First-principles data

| Crystal | Symmetry | System | Theory | Remark | Defect formation energy with E_F halfway between the VBM and CBM [eV] |
|---|---|---|---|---|---|
| tetragonal NdOCl | P4/nmm | Cl vacancy, optimal growth conditions for forming the defect | r²SCAN with HSE06 band edges | further charges may be stable | -1.17 |
| KAgHfTe2Se | P21/m | Sr on Ag's site, in the growth that favours it most | r²SCAN+rVV10 with HSE06 band edges | - | 2.57 |
| rhombohedral ordered Mg0.5Hg0.5O | R-3m | substitutional N on the O site, chemical potential limit: equilibrium with host decomposition phases | r²SCAN with HSE06 band edges | - | 4.88 |
| Sr2ZnP2 | Ibam | Li on Sr's site, in the growth that favours it most | r²SCAN+rVV10 with HSE06 band edges | - | 0.89 |
| Ca3Al2As4 | C2/c | Si on Al's site, in the growth that favours it most | r²SCAN with HSE06 band edges | - | 0.93 |
| monoclinic Al2Si2O7 | C2/c | substitutional F on the O site, 8f position, fractional coordinates 0.21, 0.42, 0.11, synthesis conditions most favouring the defect | r²SCAN with HSE06 band edges | - | 0.69 |
| fluoborite (Mg3(BO3)F3) | - | O vacancy, optimal growth conditions for forming the defect | r²SCAN with HSE06 band edges | further charges may be stable | 2.32 |
| tetragonal Sr3GeO5 | P4/ncc | substitutional N on the O site, 16g position, fractional coordinates 0.08, 0.66, 0.4, growth environment where the defect forms most readily | r²SCAN with HSE06 band edges | - | 1.64 |
| orthorhombic KCuS | Pnma | substitutional Mn on the Cu site, optimal growth conditions for forming the defect | r²SCAN+rVV10 with HSE06 band edges | - | 1.86 |
| monoclinic Sr2Bi2O2Se3 | C2/m | Sr on the Bi site, optimal growth conditions for forming the defect | r²SCAN with HSE06 band edges | - | 0.10 |
| orthorhombic Ag3NbSe2S2 | Cmm2 | substitutional N on the S site, optimal growth conditions for forming the defect | r²SCAN+rVV10 with HSE06 band edges | further charges may be stable | 2.82 |
| Sr3Al2As4 | C2/c | C on As's site, site 8f at 0.16 0.08 0.57, in the growth that favours it most | r²SCAN+rVV10 with HSE06 band edges | further charges may be stable | 1.84 |